Calculated properties

At the r2SCAN level, Au2In2Sn (Cmcm) shows a main component Vzz of the EFG tensor at Sn of 2.64 ×10²¹ V/m² and a ηQ(Sn) of 0.52. According to r2SCAN, SrIrO3 (R-3c) has a main component Vzz of the EFG tensor at Sr of 5.33 ×10²¹ V/m², a ηQ(Sr) of 0.00, an absolute value of eQV_zz/h at the strontium nucleus of 39.3 MHz, a highest-frequency Sr NQR line of 6.55 MHz, a main component Vzz of the EFG tensor at O of 13.3 ×10²¹ V/m² and a ηQ(O) of 0.08. According to r2SCAN, Cs2K2O6RbRe (C2/m) has a main component Vzz of the EFG tensor at Cs of -17.4 ×10²¹ V/m², a ηQ(Cs) of 0.48, an absolute value of eQV_zz/h at the cesium nucleus of 1.44 MHz, a highest-frequency Cs NQR line of 0.302 MHz, a main component Vzz of the EFG tensor at Rb of -16.7 ×10²¹ V/m² and a ηQ(Rb) of 0.41. At the r2SCAN level, AuNiP2Sr2 (P-6m2) shows a main component Vzz of the EFG tensor at Sr of -2.67 ×10²¹ V/m², a ηQ(Sr) of 0.00, an absolute value of eQV_zz/h at the strontium nucleus of 19.7 MHz and a highest-frequency Sr NQR line of 3.29 MHz.